Calculated properties

formula  theory  remark  result
P-4m2 InGaAs2(100) [zincblende (110)] on P63/mmc WSe2(0001), fit 2  r2SCAN+rVV10  -  interfacial work of separation 0.275 J/m²; minimum atom–atom distance between film and substrate 3.44 Å; dipole potential step across the interface 0.0671 eV
TiGe$_{2}$(111) [Fddd]/RuO$_{2}$(110) [P4$_{2}$/mnm]  r2SCAN+rVV10  -  interfacial work of separation 2.20 J/m²; minimum atom–atom distance between film and substrate 1.82 Å; work function difference (TiGe$_{2}$ minus RuO$_{2}$) -1.05 eV
P63/mmc Ti2AlC(0001) on Pm-3m AuZn(111)  r2SCAN+rVV10  -  interfacial work of separation 3.72 J/m²; minimum atom–atom distance between film and substrate 2.65 Å; work function difference (Ti$_{2}$AlC minus AuZn) 0.27 eV
P63/mmc Ru(0001) on Pm-3m VIr3(111)  r2SCAN+rVV10  -  interfacial work of separation 6.23 J/m²; minimum atom–atom distance between film and substrate 2.64 Å; work function difference (Ru minus VIr$_{3}$) -0.330 eV
CaF$_{2}$(111) [Fm$\bar{3}$m]/Al$_{4}$C$_{3}$(0001) [R$\bar{3}$m]  r2SCAN+rVV10  -  interfacial work of separation 0.429 J/m²; minimum atom–atom distance between film and substrate 1.91 Å; dipole potential step across the interface -1.12 eV
HfGeO$_{4}$(001) [I4$_{1}$/a]/TeO$_{2}$(100) [P4$_{1}$2$_{1}$2]  r2SCAN+rVV10  -  interfacial work of separation 0.70 J/m²; minimum atom–atom distance between film and substrate 2.10 Å; dipole potential step across the interface 0.93 eV
TaSe$_{3}$(10$\bar{1}$) [P2$_{1}$/m]/Rh(111) [Fm$\bar{3}$m]  r2SCAN+rVV10  -  interfacial work of separation 1.31 J/m²; minimum atom–atom distance between film and substrate 2.33 Å; work function difference (TaSe$_{3}$ minus Rh) 0.04 eV
Al$_{3}$Sc(111) bonded to B-terminated HfB$_{2}$(0001)  r2SCAN+rVV10  -  interfacial work of separation 3.73 J/m²; metal–substrate work of adhesion W$_{a}$ (not exceeding 2σ_metal) 3.00 J/m²; contact angle θ 0 degrees; vertical distance across the interface 1.93 Å
ZnS(100) [F$\bar{4}$3m]/Cu$_{2}$CdSnS$_{4}$(001) [I$\bar{4}$2m], fit 2  r2SCAN+rVV10  -  interfacial work of separation 1.18 J/m²; minimum atom–atom distance between film and substrate 2.27 Å; dipole potential step across the interface 0.669 eV
Ni$_{3}$B(010) [Pnma]/Cu(111) [Fm$\bar{3}$m]  r2SCAN+rVV10  -  interfacial work of separation 4.19 J/m²; minimum atom–atom distance between film and substrate 2.36 Å; work function difference (Ni$_{3}$B minus Cu) -0.0758 eV
Fm-3m MgO(100) on I-42d CuBSe2(101), fit 2  r2SCAN+rVV10  -  interfacial work of separation 0.500 J/m²; minimum atom–atom distance between film and substrate 2.04 Å; dipole potential step across the interface -1.35 eV
Rh(001) on La2SiO5(100) (X1 oxyorthosilicate structure)  r2SCAN+rVV10  this method failed a lab check: a work of adhesion's change between two substrates  interfacial work of separation 1.52 J/m²; metal–substrate work of adhesion W$_{a}$ (not exceeding 2σ_metal) 1.52 J/m²; contact angle θ 120 degrees
SiC(111)A [F$\bar{4}$3m]/GaN(111)B [F$\bar{4}$3m], fit 4  r2SCAN+rVV10  -  interfacial work of separation 7.09 J/m²; d$_{min}$ across the interface 1.82 Å; potential energy step across the interfacial dipole layer 1.17 eV
FeBO$_{3}$(0001) [R$\bar{3}$c]/HfS$_{2}$(0001) [P$\bar{3}$m1]  r2SCAN+rVV10  -  interfacial work of separation 0.22 J/m²; minimum atom–atom distance between film and substrate 2.86 Å; dipole potential step across the interface 0.08 eV
Pm-3m TbMg(110) on I4/mmm TiAl3(112)  r2SCAN+rVV10  -  interfacial work of separation 2.39 J/m²; minimum atom–atom distance between film and substrate 2.81 Å; work function difference (TbMg minus TiAl$_{3}$) -0.526 eV
NiSi$_{3}$P$_{4}$(102) [I$\bar{4}$2m]/BeSe(110) [F$\bar{4}$3m]  r2SCAN+rVV10  -  interfacial work of separation 1.31 J/m²; minimum atom–atom distance between film and substrate 2.13 Å; dipole potential step across the interface 0.845 eV
P63/mmc PtSb(10-10) on R-3c AlF3(11-20)  r2SCAN+rVV10  this method failed a lab check: work of separation  interfacial work of separation 0.27 J/m²
ZrTe$_{5}$(010) [Cmcm]/Fe(111) [Im$\bar{3}$m]  r2SCAN+rVV10  -  interfacial work of separation 1.86 J/m²; minimum atom–atom distance between film and substrate 2.53 Å; work function difference (ZrTe$_{5}$ minus Fe) 0.75 eV
C(0001) [P6$_{3}$/mmc]/LaSF(001) [P4/nmm]  r2SCAN+rVV10  this method failed a lab check: work of separation  interfacial work of separation 0.289 J/m²
CaS(100) [Fm$\bar{3}$m]/BaSnO$_{3}$(100) [Pm$\bar{3}$m]  r2SCAN+rVV10  -  interfacial work of separation 2.01 J/m²; minimum atom–atom distance between film and substrate 2.46 Å; dipole potential step across the interface 0.142 eV
I41/amd YSi2(001) on Fm-3m CaO(100)  r2SCAN+rVV10  this method failed a lab check: work of separation  interfacial work of separation 0.960 J/m²
TaSi$_{2}$(10$\bar{1}$0) [P6$_{4}$22]/HfC(100) [Fm$\bar{3}$m]  r2SCAN+rVV10  -  interfacial work of separation 2.80 J/m²; minimum atom–atom distance between film and substrate 1.94 Å; work function difference (TaSi$_{2}$ minus HfC) -0.27 eV
Rb$_{2}$PtS$_{2}$(001) [Immm]/KF(100) [Fm$\bar{3}$m]  r2SCAN+rVV10  -  interfacial work of separation 0.421 J/m²; minimum atom–atom distance between film and substrate 2.85 Å; dipole potential step across the interface -1.16 eV
Bi(0001) bonded to TaC(001)  r2SCAN+rVV10  -  interfacial work of separation 0.710 J/m²; metal–substrate work of adhesion W$_{a}$ (not exceeding 2σ_metal) 0.622 J/m²; contact angle θ 0 degrees; vertical distance across the interface 2.91 Å